DFT results

Within DFT (r2SCAN), YGa5Al in P4/mmm (remark: metallic, and in good metals electrons carry most of the heat) is found to have a bulk over shear modulus of 2.64, a longitudinal sound speed of 4.23 km/s, a transverse sound speed of 2.12 km/s, a mean sound speed of 2.38 km/s, a Debye temperature of 264 K and a minimum lattice thermal conductivity of 0.65 W/(m K).
Within DFT (r2SCAN), CuZnCr4S8 in F-43m (remark: metallic, and in good metals electrons carry most of the heat) is found to have a bulk over shear modulus of 2.63, a longitudinal sound speed of 5.98 km/s, a transverse sound speed of 3.00 km/s, a mean sound speed of 3.37 km/s, a Debye temperature of 386 K and a minimum lattice thermal conductivity of 0.99 W/(m K).
Within r2SCAN+rVV10, C7H12N2O2 in P-1 is found to have a bulk over shear modulus of 1.98, a longitudinal sound speed of 4.47 km/s, a transverse sound speed of 2.45 km/s, a mean sound speed of 2.74 km/s, a Debye temperature of 409 K and a minimum lattice thermal conductivity of 1.3 W/(m K).
Pt9Sc5Si7 in P-6 was studied in DFT (r2SCAN) (remark: metallic, and in good metals electrons carry most of the heat), where its bulk over shear modulus equals 2.14, its longitudinal sound speed equals 5.16 km/s, its transverse sound speed equals 2.77 km/s, its mean sound speed equals 3.09 km/s, its Debye temperature equals 365 K and its minimum lattice thermal conductivity equals 0.94 W/(m K).
CoGe4Ir2 in C2/m was studied in DFT (r2SCAN) (remark: metallic, and in good metals electrons carry most of the heat), where its bulk over shear modulus equals 2.60, its longitudinal sound speed equals 4.39 km/s, its transverse sound speed equals 2.22 km/s, its mean sound speed equals 2.49 km/s, its Debye temperature equals 292 K and its minimum lattice thermal conductivity equals 0.76 W/(m K).
FeInO6Pt in P42nm was studied in r2SCAN+U, where its bulk over shear modulus equals 2.96, its longitudinal sound speed equals 5.96 km/s, its transverse sound speed equals 2.88 km/s, its mean sound speed equals 3.23 km/s, its Debye temperature equals 427 K and its minimum lattice thermal conductivity equals 1.3 W/(m K).
Within DFT (r2SCAN), Ag2CuY3 in P4/mmm (remark: metallic, and in good metals electrons carry most of the heat) is found to have a bulk over shear modulus of 2.28, a longitudinal sound speed of 4.18 km/s, a transverse sound speed of 2.20 km/s, a mean sound speed of 2.46 km/s, a Debye temperature of 258 K and a minimum lattice thermal conductivity of 0.59 W/(m K).
In2MgZr9 in P4/mmm was studied in DFT (r2SCAN) (remark: metallic, and in good metals electrons carry most of the heat), where its bulk over shear modulus equals 1.84, its longitudinal sound speed equals 4.91 km/s, its transverse sound speed equals 2.76 km/s, its mean sound speed equals 3.07 km/s, its Debye temperature equals 324 K and its minimum lattice thermal conductivity equals 0.73 W/(m K).
Within DFT (r2SCAN), Fe6Ge2N in P4/mmm (remark: metallic, and in good metals electrons carry most of the heat) is found to have a bulk over shear modulus of 2.38, a longitudinal sound speed of 5.57 km/s, a transverse sound speed of 2.89 km/s, a mean sound speed of 3.24 km/s, a Debye temperature of 424 K and a minimum lattice thermal conductivity of 1.2 W/(m K).
Within DFT (r2SCAN), AgAlO4Si in I-4 is found to have a bulk over shear modulus of 2.56, a longitudinal sound speed of 5.78 km/s, a transverse sound speed of 2.93 km/s, a mean sound speed of 3.28 km/s, a Debye temperature of 410 K and a minimum lattice thermal conductivity of 1.1 W/(m K).
Mn2Co3IrAl2 in P-4m2 was studied in DFT (r2SCAN) (remark: metallic, and in good metals electrons carry most of the heat), where its bulk over shear modulus equals 1.71, its longitudinal sound speed equals 6.25 km/s, its transverse sound speed equals 3.58 km/s, its mean sound speed equals 3.98 km/s, its Debye temperature equals 517 K and its minimum lattice thermal conductivity equals 1.4 W/(m K).
Within DFT (r2SCAN), Al2LaRh in Cmcm (remark: metallic, and in good metals electrons carry most of the heat) is found to have a bulk over shear modulus of 2.14, a longitudinal sound speed of 4.67 km/s, a transverse sound speed of 2.51 km/s, a mean sound speed of 2.80 km/s, a Debye temperature of 304 K and a minimum lattice thermal conductivity of 0.71 W/(m K).